Q: What does r2SCAN+rVV10 with HSE06 band edges give for a fluorine-for-selenium substitution in paraguanajuatite (Bi₂Se₃) (growth environment most conducive to this defect, lattice site 6c (0, 0, 0.21)) (remark: further charges may be stable)?
A: The defect formation energy at mid-gap is 0.51 eV.

Q: What does r2SCAN with HSE06 band edges give for a beryllium-for-boron substitution in B₂O₃-II (Δμ at the growth limit of lowest defect ΔH_f)?
A: The defect formation energy at mid-gap is -1.48 eV.

Q: What does r2SCAN+rVV10 with HSE06 band edges give for a lithium-for-cadmium substitution in ordered Mg₀.₂Cd₀.₈Te (I4̄m2, tetragonal) (Wyck. 4e, frac. coords 0 0 0.2, defect's lowest-energy growth limit)?
A: The defect formation energy at mid-gap is 0.22 eV.

Q: What does r2SCAN+rVV10 with HSE06 band edges give for a vacancy on the molybdenum sublattice in bulk Janus 2H-MoSeS (Δμ at the growth limit of lowest defect ΔH_f)?
A: The defect formation energy at mid-gap is 3.93 eV.

Task: estimate the r2SCAN+rVV10 with HSE06 band edges result for an antimony antisite on the aluminum site in ordered Ga₀.₈Al₀.₂Sb (R3m, rhombohedral) (Δμ at the growth limit of lowest defect ΔH_f) (remark: further charges may be stable).
Answer: defect formation energy at mid-gap 1.45 eV

Task: estimate the r2SCAN with HSE06 band edges result for a magnesium-for-sodium substitution in CsNaTiO₃ (Cmcm, orthorhombic) (Δμ at the growth limit of lowest defect ΔH_f) (remark: further charges may be stable).
Answer: defect formation energy at mid-gap -0.37 eV

Task: estimate the r2SCAN with HSE06 band edges result for Zr on Tb's site in TbErAg2Se4 (Cmm2) (in the growth that favours it most) (remark: further charges may be stable).
Answer: defect formation energy at mid-gap 0.97 eV

Task: estimate the r2SCAN+rVV10 with HSE06 band edges result for interstitial Se in Cd5SeS4 (R3m) (in the growth that favours it most).
Answer: defect formation energy at mid-gap 1.74 eV

Task: estimate the r2SCAN with HSE06 band edges result for Cl on O's site in Sr4Cu2O7 (P21/c) (site 4e at 0.31 0.73 0.19, in equilibrium with the phases into which the crystal would decompose) (remark: further charges may be stable).
Answer: defect formation energy at mid-gap 1.53 eV

Task: estimate the r2SCAN with HSE06 band edges result for a tin-for-indium substitution in ordered In₀.₂₅Al₀.₇₅As (P4̄3m, cubic) (Δμ at the growth limit of lowest defect ΔH_f).
Answer: defect formation energy at mid-gap 0.17 eV

Task: estimate the r2SCAN+rVV10 with HSE06 band edges result for an oxygen-for-sulfur substitution in Ge₂S₃ (Pnma, orthorhombic) (growth environment most conducive to this defect, lattice site 4c (0.27, 0.25, 0.71)).
Answer: defect formation energy at mid-gap 0.62 eV

Q: What does r2SCAN with HSE06 band edges give for a boron-for-nitrogen substitution in beta-Si₃N₄ (2c site (1/3, 2/3, 0.25), most favorable growth conditions for the defect)?
A: The defect formation energy at mid-gap is 2.97 eV.

Task: estimate the r2SCAN with HSE06 band edges result for a vacancy on the lithium sublattice in Li₃NbO₄ (P2/c, monoclinic) (defect at 2f (0.5, 0.87, 0.25), synthesis conditions under which it forms most readily) (remark: further charges may be stable).
Answer: defect formation energy at mid-gap 0.35 eV

Task: estimate the r2SCAN with HSE06 band edges result for a native oxygen interstitial in In(SeO₃)(OH) (P1̄, triclinic) (Δμ at the growth limit of lowest defect ΔH_f) (remark: further charges may be stable).
Answer: defect formation energy at mid-gap 0.98 eV

Task: estimate the r2SCAN+rVV10 with HSE06 band edges result for a lithium-for-magnesium substitution in ordered Mg₀.₂₅Cd₀.₅Zn₀.₂₅Te (I4̄, tetragonal) (Δμ at the growth limit of lowest defect ΔH_f).
Answer: defect formation energy at mid-gap 0.12 eV

Task: estimate the r2SCAN+rVV10 with HSE06 band edges result for a thulium-for-tin substitution in alpha-SnSe (Pnma, orthorhombic) (Δμ at the growth limit of lowest defect ΔH_f).
Answer: defect formation energy at mid-gap 1.08 eV

Q: What does r2SCAN+rVV10 with HSE06 band edges give for I on Te's site in Mg3Te2Se (Cc) (site 4a at 0.39 0.25 0.64, in the growth that favours it most)?
A: The defect formation energy at mid-gap is -0.04 eV.

Q: What does r2SCAN+rVV10 with HSE06 band edges give for a nitrogen-for-selenium substitution in Zr₃Sn₂Se₈ (C2/m, monoclinic) (4i, frac. coords. 0.11 0 0.4, growth conditions minimizing the defect's E_form)?
A: The defect formation energy at mid-gap is 0.81 eV.

Task: estimate the r2SCAN with HSE06 band edges result for a vacancy on the nitrogen sublattice in Ca₆GaN₅ (P6₃/mcm, hexagonal) (4d site at (1/3, 2/3, 0), at the chemical potential limit minimizing the defect formation energy) (remark: further charges may be stable).
Answer: defect formation energy at mid-gap -0.23 eV

Task: estimate the r2SCAN with HSE06 band edges result for the hydrogen interstitial in Sr₂RhTaO₆ (I4/m, tetragonal) (Δμ at the growth limit of lowest defect ΔH_f).
Answer: defect formation energy at mid-gap 1.41 eV

Q: What does r2SCAN with HSE06 band edges give for N on S's site in Cu2BeSiS4 (I-42m) (in the growth that favours it most)?
A: The defect formation energy at mid-gap is 1.61 eV.

Q: What does r2SCAN with HSE06 band edges give for a vacancy on the zinc sublattice in Cs₃ZnH₅ (I4/mcm, tetragonal) (chemical potentials set by the host's decomposition products) (remark: further charges may be stable)?
A: The defect formation energy at mid-gap is 1.76 eV.

Q: What does r2SCAN with HSE06 band edges give for a vacancy on the tin sublattice in Nb₂NiRuSn₂ (I4̄2d, tetragonal) (Δμ at the growth limit of lowest defect ΔH_f) (remark: further charges may be stable)?
A: The defect formation energy at mid-gap is 4.24 eV.

Task: estimate the r2SCAN+rVV10 with HSE06 band edges result for a native strontium interstitial in SrThBr₆ (Pmma, orthorhombic) (Δμ at the growth limit of lowest defect ΔH_f) (remark: further charges may be stable).
Answer: defect formation energy at mid-gap -1.10 eV